Ti₂Al₂C₃ (C2/m, #12) / PBEsol / cell volume V (14 atoms): 156.8 Å³
YHfPt4Ga2 (P-6m2) / PET-OMat-S (machine-learned potential) / unit cell volume (Z = 1): 145.6 Å³ / volume per atom: 18.20 Å³
SrCaPd2Ag2 (Imm2) / PBEsol / unit cell volume: 243.5 Å³ / number of formula units Z: 2
PrPt (Pnma, #62) / r²SCAN+D3 / volume of the conventional unit cell (8 atoms): 193.8 Å³ / volume per atom: 24.22 Å³
yttrium oxytungstate (Y₂WO₆) (P-42₁m, #113) / r²SCAN / volume of the conventional unit cell (18 atoms): 233.1 Å³
L12 YPt₃ (Pm-3m, #221) / rSCAN / unit cell volume: 68.82 Å³ / number of formula units Z: 1
α-Al₄SiC₄ / PBEsol / cell volume (Z = 2): 201.9 Å³ / volume per atom: 11.21 Å³
Nb₂PdSe₆ (C2/m, #12) / r²SCAN+rVV10 / unit cell volume: 399.8 Å³ / number of atoms in the cell: 18